At the DFT-r2SCAN level, Zr₃N₄ (#166) shows a conventional cell volume (hexagonal axes) of 259.1 Å³ and a number of formula units Z of 3.
According to DFT-r2SCAN, TiMoCu4Ag2 (P-4m2) has a volume of the conventional unit cell of 117.2 Å³ and a number of formula units Z of 1.
According to DFT-r2SCAN, SrAgVO₄ (#11) has a unit cell volume (14 atoms) of 210.1 Å³.
According to DFT-HSE06, BaAu₂GeSe₄ (#23) has a unit cell volume of 461.0 Å³, a number of formula units Z of 2 and a volume per atom of 28.81 Å³.